DFT results

Q: What does PBE give for HfRe2 [P6_3/mmc, #194]?
A: The magnetic moment per formula unit is 0.00 μB.

Q: What does r2SCAN+rVV10 give for Na2Zr3As3S2 [I4/mmm, #139]?
A: The magnetic moment per formula unit is 0.00 μB.